Computed values

Crystal	Symmetry	Method	Result
Al₄CoLaGe₂	R3̄m	DFT (r2SCAN)	cell volume V (hexagonal axes) 465.5 Å³; number of atoms in the cell 24; volume per atom 19.40 Å³
InCu₂Au	P3m1	DFT (PBEsol)	unit-cell volume (Z = 1) 62.84 Å³; volume per atom 15.71 Å³
CuCl2	P4/mmm	PBE+D4	cell volume 75.09 Å³; number of atoms in the cell 3
Pb₄Sr₂TeSe₅	C2	PET-OMat-S (machine-learned potential)	volume of the conventional unit cell 756.6 Å³; number of formula units Z 2; volume per atom 31.52 Å³